With TASK, we obtain for carbon dioxide-III (at a pressure of 6 GPa) a hole effective mass (harmonic mean over directions) of 2.281 mₑ.
With PBEsol+D3, we obtain for C5H5BrClN [Pca2_1] (at a pressure of 1 GPa) (remark: doubtful) a hole effective mass (harmonic mean over directions) of 3.915 mₑ.
With r2SCAN+D3(BJ), we obtain for C4Br4S3 [P-1] (remark: doubtful) a hole effective mass (harmonic mean over directions) of 2.896 mₑ.
Calculations on InGa2SbAs2 [Cm] with DFT (r2SCAN) (remark: doubtful: the gap is so narrow that the bands may be inverted) yield a hole effective mass (harmonic mean over directions) of 0.053 mₑ.
With DFT-LDA, we obtain for Al4TiO8 [C2/m] a hole effective mass (harmonic mean over directions) of 3.728 mₑ.
With DFT (PBEsol), we obtain for Sc2InGaO6 [R-3] (remark: doubtful) a hole effective mass (harmonic mean over directions) of 2.582 mₑ.
Calculations on ZnIn2GeO6 [R3] with rMS-RPBEl yield a hole effective mass (harmonic mean over directions) of 2.023 mₑ.
With r2SCAN+SOC, we obtain for K2CdGeSe4 [I-4] a hole effective mass (harmonic mean over directions) of 0.702 mₑ.
With DFT (PBEsol), we obtain for Ca2B2SiO7 [P-421m] (remark: doubtful) a hole effective mass (harmonic mean over directions) of 4.430 mₑ.
Calculations on Cs2ScI5 [P4/mmm] (uniaxial [001] strain of +0.75%) with MS-PBEl (remark: doubtful) yield a hole effective mass (harmonic mean over directions) of 1.245 mₑ.
With MN15-L, we obtain for hafnium germanate (HfGeO4) [Pmmm] a hole effective mass (harmonic mean over directions) of 1.924 mₑ.
With mBJ, we obtain for Pb6SeS5 [P-62m] a hole effective mass (harmonic mean over directions) of 0.175 mₑ.
With rVV10, we obtain for K3Cl2I [P-3m1] a hole effective mass (harmonic mean over directions) of 1.234 mₑ.
With DFT (r2SCAN), we obtain for BaCaHgAs2 [Cmc2_1] a hole effective mass (harmonic mean over directions) of 0.198 mₑ.
With r2SCAN+D4, we obtain for Mg2Hg3SeSTe3 [C2221] (on the lattice of Mg2Cd3SeSTe3) a hole effective mass (harmonic mean over directions) of 0.237 mₑ.
Calculations on ordered LaYTe0.5Se1.5At2 [Cm] with r2SCAN+D3(BJ)-ATM yield a hole effective mass (harmonic mean over directions) of 0.640 mₑ.
Calculations on ordered In0.25Ga0.5Al0.25Sb [I-4] with DFT (PBEsol) (remark: doubtful: the gap is so narrow that the bands may be inverted) yield a hole effective mass (harmonic mean over directions) of 0.047 mₑ.
Calculations on ordered Cd0.8Hg0.2S0.2Te0.8 [Cm] with DFT (r2SCAN) yield a hole effective mass (harmonic mean over directions) of 0.169 mₑ.
Calculations on Cs2AcLaS3O [Pm] with DFT (PBEsol) (remark: doubtful) yield a hole effective mass (harmonic mean over directions) of 0.845 mₑ.
With MS-PBEl, we obtain for RbAgCdSe2 [I-4m2] (remark: doubtful) a hole effective mass (harmonic mean over directions) of 1.379 mₑ.
Calculations on Be2Si2P3Sb [C2] with N12 yield a hole effective mass (harmonic mean over directions) of 0.290 mₑ, a Hill shear modulus of 68.34 GPa, a Hill-averaged Young's modulus of 165.7 GPa, a Poisson's ratio from the Hill-averaged bulk and shear moduli of 0.212 and a longitudinal wave speed cL in a polycrystal of 7.410 km/s.
With DFT-LDA, we obtain for ordered Ga2Si0.5Ge1.5O7 [R-3m] (remark: doubtful) a hole effective mass (harmonic mean over directions) of 1.304 mₑ.
Calculations on MgZn2Cl6 [C2/m] ((001) plane strained biaxially by -2.25%) with vdW-DF-cx yield a hole effective mass (harmonic mean over directions) of 1.060 mₑ.
Calculations on Bi3InSe3Te3 [R3m] with vdW-DF-cx yield a hole effective mass (harmonic mean over directions) of 0.558 mₑ.
With DFT (PBEsol), we obtain for KGaC2O6 [R-3] (remark: doubtful) a hole effective mass (harmonic mean over directions) of 4.090 mₑ.
With DFT (r2SCAN), we obtain for LaNa3Se3 [R-3] a hole effective mass (harmonic mean over directions) of 0.957 mₑ and a median ħω of optical transitions of 5.732 eV.
With DFT-LDA, we obtain for Ca2SnS3O [Pmc2_1] a hole effective mass (harmonic mean over directions) of 0.627 mₑ.
Calculations on CSe2 [P42/mnm] with HLE17 (remark: doubtful) yield a hole effective mass (harmonic mean over directions) of 1.380 mₑ.
Calculations on boron monoselenide (BSe) [Fmm2] with rev-vdW-DF2 yield a hole effective mass (harmonic mean over directions) of 0.636 mₑ and a median ħω of optical transitions of 5.835 eV.
With DFT (r2SCAN), we obtain for Rb4CdZnSn2 [C2/m] a hole effective mass (harmonic mean over directions) of 1.025 mₑ, a Hill shear modulus of 6.73 GPa, a Hill-averaged Young's modulus of 17.40 GPa, a Poisson's ratio from the Hill-averaged bulk and shear moduli of 0.293 and a longitudinal wave speed cL in a polycrystal of 2.438 km/s.
With optB86b-vdW, we obtain for Ti2Rh2BiAs [P-4m2] a hole effective mass (harmonic mean over directions) of 0.608 mₑ, a Hill shear modulus of 47.60 GPa, a Hill-averaged Young's modulus of 128.8 GPa, a c11 of 214.0 GPa and a c12 of 105.8 GPa.
Calculations on LiNbRhIn [F-43m] with WC yield a hole effective mass (harmonic mean over directions) of 0.291 mₑ.